Calculated properties

We ran r²SCAN on Hf2ZrTaW4Si4 (space group Aem2, #39) (superlattice with a 2 + 2 repeat) and found that its V/N is 16 Å3/atom.
We ran r²SCAN on Ti4CrIr3 (space group P4/mmm) and found that its V/N is 15 Å3/atom.